First-principles data

With r2SCAN with HSE06 band edges, we obtain for Mn on In's site in InAl3N4 (space group Cm) a zero-phonon energy for electron capture at a centre of charge +1 of 1.95 eV.